PET-OMAD-S+D3(BJ) (machine-learned potential) run on trigonal Hf₂SnS₂Se₄ (P3m1) finished: lowest optical phonon at the zone centre (negative if imaginary) = 24.81 cm⁻¹
r2SCAN+rVV10 run on orthorhombic Na₂HgOBr₂ (Cmcm) finished: energy above hull = 60 meV/atom, cohesive energy = 2.77 eV/atom, density = 4.54 g/cm³, formation energy with spin-orbit coupling = -1.300 eV/atom
r2SCAN meta-GGA run on CaMgZn11 (C2/m) finished: elastic constant (C11) = 106 GPa, elastic constant (C12) = 57.0 GPa, elastic constant (C13) = 36.3 GPa, elastic constant (C22) = 108 GPa, elastic constant (C23) = 64.8 GPa, elastic constant (C33) = 133 GPa
r2SCAN+rVV10 run on orthorhombic K₂LiP (Cmcm) finished: electron density of states mass = 0.24 m_e, effective density of conduction states at 300 K = 2.9e+18 per cm³, distance to the next conduction band = 0.56 eV, hole mass = 3.7 m_e, hole density of states mass = 4.8 m_e, effective density of valence states at 300 K = 2.6e+20 per cm³
r2SCAN+U run on rhombohedral CeCr(BO₃)₂ (R3̄) finished: mean phonon frequency (Ce) = 116 cm-1, mean phonon frequency (Cr) = 320 cm-1, mean phonon frequency (B) = 896 cm-1, mean phonon frequency (O) = 501 cm-1
r2SCAN meta-GGA run on monoclinic Ca₂RhTaO₆ (P2₁/c) finished: computed least direct gap = 1.58 eV, computed band gap with spin-orbit coupling = 1.53 eV
r2SCAN meta-GGA run on Ni3PdPt3 (R-3) finished: mean Bader basin volume (Ni) = 10.4 Å³, mean Bader basin volume (Pd) = 14.2 Å³, mean Bader basin volume (Pt) = 16.2 Å³
r2SCAN meta-GGA run on tetragonal Ni₁₂Al₃Sb (P4/mmm) finished: bulk modulus = 198 GPa